Calculated properties

compound  symmetry  method  remark  result
WNi2  Immm, orthorhombic  DFT-LDA  -  conventional cell volume 70.26 Å³; number of formula units Z 2
FeNi2TeO6  R3, rhombohedral  PET-OMat-S (machine-learned potential)  not the ground state  cell volume V (hexagonal axes, 30 atoms) 330.5 Å³
Ge2Si  P-3m1, trigonal  r2SCAN meta-GGA  -  cell volume 131.0 Å³; number of formula units Z 2; volume per atom 21.83 Å³
K3RaSrBi3S8  R-3m, rhombohedral  r2SCAN+rVV10  -  unit cell volume (hexagonal axes, Z = 3) 1344 Å³; volume per atom 28.01 Å³
BaPtP  P-6m2, hexagonal  HSE06 hybrid DFT  -  cell volume 72.19 Å³; number of atoms in the cell 3; volume per atom 24.06 Å³
Pd2HgTe  P-6m2  r2SCAN+rVV10  -  unit cell volume 81.76 Å³; number of atoms in the cell 4; volume per atom 20.44 Å³
Ag2MgGeTe4  I-4, tetragonal  r2SCAN+rVV10  -  unit-cell volume 502.4 Å³; number of formula units Z 2
SmPO4  P21/c  HSEsol  -  cell volume V (Z = 4) 278.2 Å³; volume per atom 11.59 Å³
MgZn3O4  P3m1  MACE-MPA-0+D3(BJ) (machine-learned potential)  -  conventional cell volume 193.2 Å³; number of atoms in the cell 16; volume per atom 12.08 Å³
mercury(II) selenide (HgSe)  R3m, rhombohedral  DFT (PBEsol)  -  cell volume (hexagonal axes, Z = 9) 522.7 Å³
ordered In0.5Ga1.5NAs  Pm, monoclinic  WC  -  cell volume 142.4 Å³; number of atoms in the cell 8; volume per atom 17.80 Å³
NaIBr2  P63/mmc, hexagonal  DFT-LDA  -  unit cell volume (Z = 2) 269.6 Å³; volume per atom 33.70 Å³
BaCdAl  Pnma  r2SCAN+rVV10  -  unit cell volume (12 atoms) 345.8 Å³
smithsonite (zinc(II) carbonate)  -  PET-OMat-S (machine-learned potential)  -  unit cell volume (hexagonal axes) 294.5 Å³; number of atoms in the cell 30
SiAsS  P-1  r2SCAN+rVV10  -  unit cell volume (6 atoms) 139.1 Å³
V5CN4  P-6m2, hexagonal  DFT (PBEsol)  -  unit cell volume 84.60 Å³; number of formula units Z 1